Calculated properties

At the r2SCAN level, Pd2Co (I4/mmm) shows a shear modulus of 70.4 GPa, a Young's modulus of 186 GPa, a Poisson ratio of 0.32, a density of 10.9 g/cm³, a hydrostatic bulk modulus of 177 GPa and a universal anisotropy index of 1.1.
At the r2SCAN level, Ag2GaSn (P21/m) shows a states at the Fermi level of 0.30 per eV per atom.
According to PET-OMAD-S (machine-learned potential), InAuTe2 (P1) (+1.6% isotropic strain within the (001) plane) has a volume of 30.2 Å³/atom.
At the r2SCAN level, the Rh 3d core level of Y6Ru5Rh (Cmmm) (reference: rhodium, in space group 225) shows a binding energy from the Fermi level of 306.52 eV, a binding energy shift of -0.68 eV, an initial state part of the shift of -1.04 eV and a screening part of the shift of 0.35 eV.